{"compound": "tetragonal AlBe2AgS4", "space_group": "I-4", "method": "r2SCAN", "total spin moment [μB per formula unit]": 0.00}
{"compound": "tetragonal GaCsTe2", "space_group": "I4/mcm", "method": "r²SCAN+rVV10", "net magnetic moment [μB per formula unit]": 0.00}
{"compound": "tetragonal GaPdMn2", "space_group": "P4/nmm", "method": "r2SCAN", "magnetic moment per formula unit [μB]": 0.00}
{"compound": "hexagonal Fe3Cr", "space_group": "P6_3/mmc", "method": "r2SCAN", "remark": "doubtful: it relaxed to a cell whose proportions differ from the given one's by over 8%; another spin order may be lower", "magnetic moment [μB/formula unit]": 4.41}
{"compound": "tetragonal HfYLiO4", "space_group": "I-4m2", "method": "HSE06", "magnetic moment [μB/formula unit]": 0.00}
{"compound": "Ca2Pt", "space_group": "Pnnm", "method": "PBE", "total magnetic moment per formula unit [μB]": 0.00}
{"compound": "cryolite-type YNa3Cl6", "method": "r²SCAN+rVV10", "total magnetic moment [μB/formula unit]": 0.00}
{"compound": "Fe5CoSn2", "space_group": "Amm2", "method": "PBE", "magnetic moment per formula unit [μB]": 13.05}
{"compound": "rhombohedral MnMgCl4", "space_group": "R-3m", "method": "r²SCAN+U+rVV10", "remark": "the magnetic order is undecided", "net magnetic moment [μB/formula unit]": 5.00}
{"compound": "hexagonal WVS4", "space_group": "P-6m2", "method": "r²SCAN+rVV10", "remark": "another spin order may be lower", "total spin moment per formula unit [μB]": 0.93}
{"compound": "monoclinic CoW2P3", "space_group": "C2/m", "method": "r2SCAN", "net magnetic moment [μB/formula unit]": 0.00}
{"compound": "H-phase AlTi2C", "method": "r2SCAN", "net moment [μB/formula unit]": 0.00}
{"compound": "hexagonal RhLi2", "space_group": "P6/mmm", "method": "r2SCAN", "total spin moment [μB per formula unit]": 0.00}
{"compound": "Sc3Ti2N4", "space_group": "P-3m1", "method": "rev-vdW-DF2", "net moment [μB/formula unit]": 0.00}
{"compound": "orthorhombic Bi2O3", "space_group": "Pnma", "method": "PBE", "total spin moment [μB/formula unit]": 0.00}
{"compound": "η-carbide-type Fe2Mo3GeN", "method": "LDA", "total spin moment per formula unit [μB]": 0.00}
{"compound": "tetragonal CeC2", "method": "r2SCAN", "magnetic moment [μB/formula unit]": 0.00}
{"compound": "ReZn4", "space_group": "I4/m", "method": "PBEsol", "magnetic moment [μB per formula unit]": 0.00}
{"compound": "monoclinic Cr5K2O10", "space_group": "C2/m", "method": "r²SCAN+U", "total spin moment per formula unit [μB]": 12.00}
{"compound": "cubic ZnCoFeCr", "space_group": "F-43m", "method": "LDA", "remark": "another spin order may be lower", "net magnetic moment [μB per formula unit]": 6.49}
{"compound": "cubic Cu2ErMg", "space_group": "Fm-3m", "method": "HSE06", "remark": "not the ground state", "total magnetic moment per formula unit [μB]": 3.37}
{"compound": "Tb3InN", "space_group": "Pm-3m", "method": "r2SCAN", "remark": "4f moments left out", "total spin moment [μB/formula unit]": 0.00}
{"compound": "rhombohedral AsCrF6", "space_group": "R-3", "method": "r²SCAN+rVV10", "remark": "another spin order may be lower", "magnetic moment [μB per formula unit]": 3.00}
{"compound": "tetragonal NiPtFe2N", "space_group": "P4/mmm", "method": "PBEsol", "magnetic moment per formula unit [μB]": 6.06}